Simulation summary

| compound | symmetry | theory | remark | result |
|---|---|---|---|---|
| InCuO | Cmme, no. 67 | GGA-PBEsol | - | unit cell volume (Z = 4) 205.4 Å³ |
| Y2Mo2O7 | I41/a | r2SCAN+U | - | unit cell volume 546.0 Å³; number of atoms in the cell 44 |
| Ti3MoSi2Ge2 | Pmm2 | r²SCAN | - | unit cell volume 122.8 Å³; number of formula units Z 1; volume per atom 15.35 Å³ |
| minrecordite (CaZn(CO3)2) | - | r²SCAN | - | unit cell volume (hexagonal axes) 321.3 Å³; number of atoms in the cell 30; volume per atom 10.71 Å³ |
| TaRu2Ag | Fm-3m | MACE-MPA-0 (machine-learned potential) | - | unit cell volume (Z = 4) 251.1 Å³; volume per atom 15.69 Å³ |
| chalcopyrite CuGaSe2 | I-42d | PET-OMAD-S (machine-learned potential) | - | unit cell volume 343.7 Å³; number of formula units Z 4 |
| InAlNSb | P2_1/m, no. 11 | GGA-PBEsol | - | unit cell volume (8 atoms) 150.1 Å³ |
| fcc technetium | - | GGA-PBE | - | unit cell volume 57.90 Å³; number of atoms in the cell 4 |
| InAl4BP6 | Cm, no. 8 | LDA | - | unit cell volume 460.8 Å³; number of formula units Z 2; volume per atom 19.20 Å³ |
| SrPd2PtAs | P4/nmm, no. 129 | r²SCAN | - | unit cell volume 195.8 Å³; number of formula units Z 2 |
| Hf2MnCo | Fm-3m, no. 225 | r²SCAN | - | unit cell volume 248.6 Å³; number of formula units Z 4 |
| TiNiGe2 | Pmn2_1, no. 31 | GGA-PBEsol | - | unit cell volume (Z = 2) 114.5 Å³; volume per atom 14.32 Å³ |
| Na2In3Pb | R-3m, no. 166 | r²SCAN | - | unit cell volume (hexagonal axes, 18 atoms) 516.8 Å³; volume per atom 28.71 Å³ |
| CsNiGaF6 | P312, no. 149 | r2SCAN+U | - | unit cell volume (Z = 1) 155.9 Å³ |
| β′-AgZn | - | optB86b-vdW | - | unit cell volume (Z = 1) 31.27 Å³ |
| Mn2FeN3 | I4/mmm, no. 139 | r²SCAN | - | unit cell volume (Z = 2) 110.0 Å³ |
| SbBO3 | Pna2_1, no. 33 | r2SCAN+D4 | - | unit cell volume (20 atoms) 272.6 Å³ |
| CdCoO2 | P4/nmm, no. 129 | SOGGA | not the ground state | unit cell volume 89.55 Å³; number of atoms in the cell 8; volume per atom 11.19 Å³ |
| Ta2WMoSe8 | P3m1, no. 156 | r2SCAN+rVV10 | - | unit cell volume 257.6 Å³; number of formula units Z 1 |
| NbNiSi2 | P4/nmm | r²SCAN | - | unit cell volume 109.8 Å³; number of atoms in the cell 8; volume per atom 13.73 Å³ |
| KAgO2 | P4/mmm, no. 123 | r²SCAN | - | unit cell volume (Z = 1) 63.84 Å³; volume per atom 15.96 Å³ |
| CdScAlS2Te2 | C2 | PET-OMat-S (machine-learned potential) | - | unit cell volume 429.2 Å³; number of atoms in the cell 14 |
| TiV2Mo | Immm, no. 71 | MACE-MPA-0 (machine-learned potential) | - | unit cell volume 119.4 Å³; number of atoms in the cell 8 |
| AuCl (gold(I) chloride) | P6_3mc, no. 186 | GGA-PBE | doubtful: it relaxed to a cell whose proportions differ from the given one's by over 8% | unit cell volume 98.29 Å³; number of formula units Z 2 |